Calculated properties

Crystal & Functional & Remark & Work function of the parted electrode [eV] & Unrelaxed work of separation [J/m²] \\
\hline
crystalline V3AlN4 on amorphous Al2O3 & DFT (r2SCAN) & a learned potential made the glass & 3.206 & 1.646 \\
Pb$_3$Zr/a-ZrO$_2$ interface & DFT (r2SCAN) & a learned potential made the glass & 3.703 & 0.879 \\
crystalline Ti$_3$AlN$_4$/a-Al$_2$O$_3$ interface, with 2 O/nm² at the interface & DFT (r2SCAN) & a learned potential made the glass & 4.584 & 3.143 \\
crystalline Ti3MoN4 on amorphous HfO2 with 2 O/nm² between them & DFT (r2SCAN) & a learned potential made the glass & 4.757 & 3.170 \\